Computed values

Fe3Pd4Pt (Pmma, no. 51) was studied in r2SCAN+SOC, where its bound on the energy product equals 269 kJ/m³ and its spin magnetisation equals 1.16 T.